r2SCAN+rVV10 predicts that Tl$_{3}$CaIn$_{3}$I$_{8}$ in #166 has a V$_{zz}$(In) of 1.31 ×10²¹ V/m², a quadrupole asymmetry parameter for indium of 0.45, an absolute value of the nuclear quadrupole coupling constant of indium of 24.5 MHz and an In NQR frequency ν$_{NQR}$ (highest line) of 4.01 MHz.
r²SCAN gives a Ru$_{2}$GeP(210) slab in #14 a surface formation energy of 1.77 J m⁻².
GGA-PBEsol predicts that substitutional Cd on the Ga site (CdGa) (5-fold site) in PuGa$_{6}$ in #125 (1 in 24) (remark: not the ground state) has a substitution energy E$_{sub}$ of 0.81 eV.
r²SCAN predicts that Tl$_{2}$SrO$_{4}$ in #62 has an E$_{g}$ (r2SCAN, no SOC) of 0.47 eV.
HSE gives Fr2PuI6 in Fm-3m a calculated minimum vertical gap between the valence and conduction bands of 1.31 eV.
r2SCAN shifted to the HSE06 gap+SOC predicts that AgBiO$_{2}$ in #194 has a refractive index n (λ → ∞) of 2.46, an electronic part of the relative permittivity (ε$_{el}$) of 6.03, an index of refraction at 589 nm of 2.67, a long-wavelength refractive-index anisotropy of 0.206, a birefringence value (Δn) at λ = 589 nm of 0.309 and an optical absorption edge at 1 μm⁻¹ (direct transitions only) of 2.84 eV.
MACE-MPA-0 (machine-learned potential) gives Ti$_{4}$CuAg in #123 (on the lattice of Ti4AuAg) (remark: without LO-TO splitting) a highest phonon wavenumber at q = 0 (without LO–TO splitting) of 253 cm⁻¹.
r²SCAN gives Bi$_{2}$PdO$_{4}$ in #130 a frequency of the highest polar LO mode of 581 cm⁻¹.
r²SCAN gives Ba$_{2}$Br$_{5}$ in #72 (-2.25% biaxial strain in the (001) plane) (remark: without LO-TO splitting) a highest phonon wavenumber at q = 0 (without LO–TO splitting) of 147 cm⁻¹.
r²SCAN predicts that a-W$_{58}$Ir$_{25}$Fe$_{17}$ (remark: a learned potential made the glass; some cells are partly ordered) has a harmonic phonon specific heat at 100 K of 0.106 kJ/(kg K), a harmonic phonon specific heat at 150 K of 0.127 kJ/(kg K), a harmonic phonon specific heat at 200 K of 0.137 kJ/(kg K), a harmonic phonon specific heat at 250 K of 0.142 kJ/(kg K), a harmonic phonon specific heat at 300 K of 0.145 kJ/(kg K) and a harmonic phonon specific heat at 400 K of 0.148 kJ/(kg K).
r²SCAN gives Cs$_{2}$PaF$_{7}$ in #15 a bulk modulus B of 35 GPa.
r2SCAN+rVV10 gives Hf-terminated orthorhombic perovskite-structured SrHfO$_{3}$(010) with a Pd(111) overlayer (remark: this method failed a lab check: a work of adhesion's change between two substrates) a reversible work per unit area to separate the interface into two free surfaces of 1.50 J m⁻², a work of adhesion (capped at twice the metal surface energy) of 1.50 J m⁻² and a contact angle θ of 102 °.
HSE predicts that a vacancy on the Se sublattice (VSe) in In$_{2}$TeSe$_{2}$ in #109 has a trap level E$_{t}$ − E$_{v}$ (2+/0) of 0.54 eV, a trap depth E$_{c}$ − E$_{t}$ (2+/0) of 1.67 eV, a trap level E$_{t}$ − E$_{v}$ (0/-) of 1.98 eV, a trap depth E$_{c}$ − E$_{t}$ (0/-) of 0.22 eV, a trap level E$_{t}$ − E$_{v}$ (-/2-) of 2.03 eV and a trap depth E$_{c}$ − E$_{t}$ (-/2-) of 0.18 eV.
r2SCAN and r2SCAN+rVV10 predicts that CaSb$_{2}$Te$_{4}$ in #166 has an ε(0) of 52.3.
r²SCAN predicts that substitutional Cu on the Pt site (CuPt) in Zr$_{4}$PtAg in #123 (1 in 4) has a D(E) averaged from about 0.4 eV below to about 0.4 eV above E$_{F}$ of 0.626 states/eV per atom.
r2SCAN shifted to the HSE06 gap predicts that NiFeSe$_{4}$ in #14 has a calculated excess of the optical onset over the energy gap of 0.28 eV, an optical absorption edge at 10 μm⁻¹ (direct transitions only) of 2.05 eV, an α$_{direct}$ at λ = 589 nm of 13 per μm and a photovoltaic efficiency limit of a 0.5 μm film from direct optical transitions of 21.6 %.
G0W0+BSE gives C$_{10}$H$_{6}$F$_{6}$N$_{2}$O$_{2}$ in #2 a binding energy of the lowest zero-momentum exciton of 1.853 eV, an energy of the lowest optically active exciton of 4.390 eV and a n$_{BSE}$(589 nm) of 1.688.
r2SCAN+rVV10 gives Na$_{3}$La$_{2}$AcSe$_{6}$ in #12 an energy above hull (E$_{hull}$) of 2 meV atom⁻¹, an E$_{coh}$ of 4.67 eV per atom, a crystallographic density D$_{x}$ of 5.05 g/cm^3 and a spin-orbit-corrected formation energy per atom of -2.006 eV per atom.
GGA-PBEsol predicts that Li$_{2}$MgSnSe$_{4}$ in #10 has an enthalpy of formation of -0.92 eV per atom.
r²SCAN gives YbCr$_{2}$Si$_{2}$ in #139 a closest Si–Si contact distance of 2.36 Å, a nearest-neighbour bond length d(Cr–Si) of 2.50 Å and a nearest-neighbour bond length d(Yb–Si) of 3.04 Å.
r2SCAN-L predicts that Ta2W3S10 in Cm has a D(E) averaged from about 0.4 eV below to about 0.4 eV above E$_{F}$ of 0.326 states/eV per atom.
r²SCAN predicts that Ca$_{4}$H$_{5}$Si$_{3}$B$_{5}$O$_{20}$ in #1 has a 1s orbital population per H atom (occupied states) of 0.3, a centroid of the occupied H 1s PDOS (E$_{VBM}$ = 0) of -6.46 eV, a 3p orbital population per Si atom (occupied states) of 0.9, a centroid of the occupied Si 3p PDOS (E$_{VBM}$ = 0) of -4.54 eV, a 2p orbital population per B atom (occupied states) of 1.1 and a centroid of the occupied B 2p PDOS (E$_{VBM}$ = 0) of -5.70 eV.
r2SCAN+rVV10 gives Na$_{3}$BiCl$_{6}$ in #5 an energy separation ΔE to the next valence band of 0.57 eV.
BEEF-vdW predicts that La$_{3}$Si$_{2}$ in #127 has an enthalpy of formation of -0.62 eV per atom.